DFT results

crystal & space group & functional & result \\
\hline
Sn2As2Se5 & P3m1 & rev-vdW-DF2 & volume of the conventional unit cell 224.6 Å³; number of formula units Z 1 \\
hexagonal ReMo₃S₈ & P-6m2 & PBE+D3(BJ) & volume of the conventional unit cell 205.4 Å³; number of atoms in the cell 12 \\
CsSrI3 & Pnma & DFT (r2SCAN) & unit cell volume 962.4 Å³; number of formula units Z 4; volume per atom 48.12 Å³ \\
tetragonal Pb₄MgSeS₄ & I4/m & DFT (PBEsol) & unit cell volume 494.5 Å³; number of atoms in the cell 20; volume per atom 24.72 Å³ \\